DFT results

Calculations on Zr2Pt9Cu in P4/mmm, #123 with r²SCAN yield a unscreened plasma energy of free electrons of 4.07 eV, a least unscreened plasma energy over polarisations of 3.57 eV, a sunlight absorbed by an opaque piece of 40 %, a daylight through a 10 nm film of 11 %, a width of hyperbolic range of 0.00 eV and a mean interband ε2 from 800 to 2500 nm of 30.
Calculations on MgAl2Te3Se in P1, #1 with r2SCAN+rVV10 and r2SCAN (remark: signs depend on the cell's orientation) yield a piezoelectric strain coefficient (d11) of 0.3 pC/N, a piezoelectric strain coefficient (d12) of 0.1 pC/N, a piezoelectric strain coefficient (d13) of -0.3 pC/N, a piezoelectric strain coefficient (d14) of -3.9 pC/N, a piezoelectric strain coefficient (d15) of 0.2 pC/N and a piezoelectric strain coefficient (d16) of 0.2 pC/N.
Calculations on Pm-3m ScAl3(100) on Fm-3m CaTe(100) with r2SCAN+rVV10 (remark: this method failed a lab check: work of separation) yield a work of separation of 0.61 J/m².
Calculations on the cubic KCl(100)/MoSi2-type OsAl2(001) heterojunction, coincidence cell 2 with r2SCAN+rVV10 with HSE06 band edges yield a valence offset (film less substrate) of -4.65 eV and a conduction offset (film less substrate) of 0.913 eV.
Calculations on La2CuGa10 in I4/mmm with r²SCAN yield a bulk modulus of 78 GPa.
Calculations on CsRb3I4 in Cmmm, #65 with r2SCAN+rVV10 yield a distance to the next valence band of 0.00 eV.
With r²SCAN, we obtain for Y2Co2SnC in Immm, #71 an interband ε2 (3 eV) of 6.3 and an interband ε2 (5 eV) of 8.5.
Calculations on CoNiSn6 in C2/m, #12 with r²SCAN yield a colour CIELAB (L*) of 83, a colour CIELAB (a*) of 1, a colour CIELAB (b*) of 2 and a colour CIELAB (C*) of 2.